Computed values

## TiIr3(100)/MgO(100) interface
r2SCAN+rVV10 results
remark: this method failed a lab check: work of separation
work of separation: 1.05 J/m²

## polar orthorhombic ZrO2(110)/NbRuSb(110) interface
r2SCAN+rVV10 results
work of separation: 1.71 J/m²
shortest distance across: 1.86 Å
interface dipole: -1.28 eV

## Fm-3m CaSe(100) on Cmc21 Sr2Nb2O7(010)
r2SCAN+rVV10 results
work of separation: 0.51 J/m²
shortest distance across: 2.41 Å
interface dipole: 0.25 eV

## Cr(110) in contact with Nb2O5(110) (B-type pentoxide type)
r2SCAN+rVV10 results
remark: this method failed a lab check: a work of adhesion's change between two substrates
work of separation: 2.20 J/m²
work of adhesion (at most twice the metal's surface energy): 2.20 J/m²
contact angle: 107 degrees